Calculated properties

Co₉H₁₇O₂₁Re in P3m1, trigonal was studied in r2SCAN+U+rVV10, where its unit-cell volume equals 558.7 Å³, its number of atoms in the cell equals 48 and its volume per atom equals 11.64 Å³.
CPTi₂ in P6₃/mmc, hexagonal was studied in LAK, where its unit-cell volume (Z = 2) equals 103.1 Å³ and its volume per atom equals 12.89 Å³.
Within r2SCAN, Pb₄SSe₃ in P2₁/m, monoclinic is found to have a unit-cell volume of 460.5 Å³ and a number of formula units Z of 2.
Within mBEEF, Au₆Sb₃SeTe₂ in Cm, monoclinic is found to have a unit-cell volume (Z = 2) of 540.6 Å³.
L10 AuCu in P4/mmm, tetragonal was studied in PET-OMat-S (machine-learned potential), where its unit-cell volume (Z = 1) equals 29.77 Å³.
Within PBEsol, Al₂As₃In₃N₂ in R3m, rhombohedral is found to have a unit-cell volume (hexagonal axes) of 614.3 Å³ and a number of formula units Z of 3.
Ge₂Pd₃PtSi₂ in Pm, monoclinic was studied in PBEsol, where its unit-cell volume equals 122.2 Å³, its number of atoms in the cell equals 8 and its volume per atom equals 15.27 Å³.
Cd₇Cu in Cmmm, orthorhombic was studied in PBEsol, where its unit-cell volume (16 atoms) equals 316.9 Å³.
C₃GeMoTi in P3m1, trigonal was studied in HSE06, where its unit-cell volume (Z = 2) equals 149.8 Å³.
AlB2-type chromium diboride was studied in LDA, where its unit-cell volume equals 21.50 Å³, its number of formula units Z equals 1 and its volume per atom equals 7.166 Å³.
Within r2SCAN, Al₂CaGa₄ in Cmcm, orthorhombic is found to have a unit-cell volume of 555.8 Å³, a number of formula units Z of 4 and a volume per atom of 19.85 Å³.
Within PET-OMAD-S+D3(BJ) (machine-learned potential), ordered InSe₀.₂₅S₀.₇₅ in Pm, monoclinic is found to have a unit-cell volume (8 atoms) of 176.7 Å³ and a volume per atom of 22.09 Å³.
Within PBE, BSb (boron antimonide) in F4̄3m, cubic is found to have a unit-cell volume (Z = 4) of 146.5 Å³.
Within SevenNet-l3i5 (machine-learned potential), Ag₃AuBi₄Sr₄ in P4̄3m, cubic is found to have a unit-cell volume (Z = 1) of 373.3 Å³.
Within HSE12, Au7Sn in Fm-3m is found to have a unit-cell volume of 581.6 Å³ and a number of atoms in the cell of 32.
CoPt₆V₂ in Fmmm, orthorhombic was studied in r2SCAN, where its unit-cell volume (36 atoms) equals 518.0 Å³.
Within revPBE0, Pb₅SeTe₄ in C2/m, monoclinic is found to have a unit-cell volume of 683.8 Å³ and a number of formula units Z of 2.
Rb2(NO2)Cl in Pmn21 was studied in HSE06+D3, where its unit-cell volume (Z = 2) equals 304.6 Å³.
Mg4Sc5Ni in P4/mmm was studied in LDA, where its unit-cell volume equals 204.0 Å³, its number of atoms in the cell equals 10 and its volume per atom equals 20.40 Å³.
B2 TiCo in Pm-3m was studied in LDA (remark: doubtful), where its unit-cell volume (Z = 1) equals 24.45 Å³.
Within PET-OMAD-S (machine-learned potential), Cu2SnSiP4 in C2 is found to have a unit-cell volume of 304.2 Å³ and a number of atoms in the cell of 16.
Within PBE, orthorhombic tridymite (silicon(IV) oxide) in C222₁, orthorhombic is found to have a unit-cell volume of 378.4 Å³, a number of formula units Z of 8 and a volume per atom of 15.77 Å³.
TaNbO5 in Pmc21 was studied in MACE-MPA-0 (machine-learned potential), where its unit-cell volume equals 246.0 Å³, its number of atoms in the cell equals 14 and its volume per atom equals 17.57 Å³.
6H-zinc monosulfide was studied in PET-OMat-S (machine-learned potential), where its unit-cell volume equals 242.5 Å³ and its number of formula units Z equals 6.
Hf₉Mo₃Re₂ in P6₃/mmc, hexagonal was studied in r2SCAN, where its unit-cell volume (28 atoms) equals 555.2 Å³ and its volume per atom equals 19.83 Å³.
Within WC, MnSi₂ (manganese disilicide) in P4/mmm, tetragonal is found to have a unit-cell volume of 38.38 Å³ and a number of formula units Z of 1.
LiRhSi₄Y₄ in P2₁/m, monoclinic was studied in r2SCAN, where its unit-cell volume (Z = 2) equals 402.2 Å³.
Within optB86b-vdW, TaGe2 in P6222 is found to have a unit-cell volume (9 atoms) of 144.9 Å³.
Within MACE-MPA-0 (machine-learned potential), CuLi4 in I4/m is found to have a unit-cell volume of 163.3 Å³ and a number of atoms in the cell of 10.
N₂OZr₂ in I4/mmm, tetragonal was studied in PBEsol, where its unit-cell volume (Z = 2) equals 175.2 Å³.
Mg₂TiO₄ (dimagnesium titanate) in P3̄m1, trigonal was studied in PBEsol, where its unit-cell volume (14 atoms) equals 158.5 Å³.
N₃Zr₄ in R3̄m, rhombohedral was studied in r2SCAN, where its unit-cell volume (hexagonal axes, 21 atoms) equals 291.5 Å³.